Simulation summary

GGA-PBEsol run on ordered Na₀.₅Li₁.₅O (Pn-3m) finished: unit cell volume = 119.4 Å³, number of atoms in the cell = 12
rev-vdW-DF2 run on PdAl2F8 (C2/m) (remark: doubtful) finished: unit cell volume (22 atoms) = 315.2 Å³
MACE-MPA-0+D3(BJ) (machine-learned potential) run on α-quartz SiO2 (P3221) finished: unit cell volume (9 atoms) = 113.8 Å³
WC run on MgCd3Zn2O6 (P3m1) finished: unit cell volume (12 atoms) = 166.1 Å³
EAM (force field) run on FePdNi (P-6m2) finished: unit cell volume = 38.03 Å³, number of atoms in the cell = 3
r²SCAN run on RbSm2CuS4 (Cmcm) finished: unit cell volume (32 atoms) = 785.6 Å³
HSE run on AgCuZnSiTe₃Se (P1) finished: unit cell volume (Z = 1) = 216.8 Å³
MACE-MPA-0 (machine-learned potential) run on Ni₂SnSb (R-3m) finished: unit cell volume (hexagonal axes) = 218.5 Å³, number of formula units Z = 3
r²SCAN run on Zn₆S₂Se₃Te (P3m1) finished: unit cell volume = 271.0 Å³, number of formula units Z = 1
GGA-PBEsol run on BaMg₅Au₂ (Immm) finished: unit cell volume (16 atoms) = 386.5 Å³, volume per atom = 24.16 Å³
r²SCAN run on Lu₂SF₄ (P4/mbm) finished: unit cell volume = 236.9 Å³, number of atoms in the cell = 14
HSE run on Cu₂AuInTiSe₄ (P-42m) finished: unit cell volume (9 atoms) = 230.4 Å³
TM run on RbAg₂YCl₆ (R-3) finished: unit cell volume (hexagonal axes) = 908.6 Å³, number of formula units Z = 3
r2SCAN+D3(BJ)-ATM run on Ba4Au2AsP (P2/m) finished: unit cell volume (8 atoms) = 293.7 Å³
PBEsol+D3 run on In₆AlAs₇ (R3m) finished: unit cell volume (hexagonal axes) = 1150 Å³, number of formula units Z = 3
r²SCAN run on CaV₂O₆ (C2/m) finished: unit cell volume (Z = 2) = 255.2 Å³
DFT-LDA run on CdNiTiTe₄ (R3m) finished: unit cell volume (hexagonal axes, 21 atoms) = 495.8 Å³, volume per atom = 23.61 Å³
r²SCAN run on Sc6Cu16Al7 (Fm-3m) finished: unit cell volume (Z = 4) = 1684 Å³
optB86b-vdW run on ZrBr (R-3m) finished: unit cell volume (hexagonal axes, 12 atoms) = 298.9 Å³
r²SCAN run on Os₃Al (Fm-3m) finished: unit cell volume (Z = 4) = 225.3 Å³
GGA-PBEsol run on MnP-type PtGe (Pnma) finished: unit cell volume = 129.4 Å³, number of formula units Z = 4, volume per atom = 16.18 Å³
GGA-PBEsol run on Na₄ZnHg₃As₄ (I-42m) finished: unit cell volume = 542.9 Å³, number of formula units Z = 2
GGA-PBE run on TlAlPAs (Pmm2) finished: unit cell volume (4 atoms) = 104.3 Å³
vdW-DF-cx run on K₂Cd₂OSe₂ (C2/m) finished: unit cell volume = 350.2 Å³, number of atoms in the cell = 14